Computed values

CuAsSe4 (C2/c) | r2SCAN | conventional cell volume (Z = 4): 628.0 Å³
Ba2In2O5 (Ima2) | PBEsol | conventional cell volume: 607.1 Å³ | number of atoms in the cell: 36
LaY5Te6 (C2/m) | r2SCAN+rVV10 | conventional cell volume (24 atoms): 712.3 Å³
SrAg2Te2 (P-3m1) | MACE-MPA-0 (machine-learned potential) | conventional cell volume (5 atoms): 150.1 Å³ | volume per atom: 30.03 Å³